Task: estimate the r2SCAN+SOC result for Mo2CuYO8 (P1).
Answer: spin splitting ΔEVB 0.00 meV and conduction-electron spin splitting 5 meV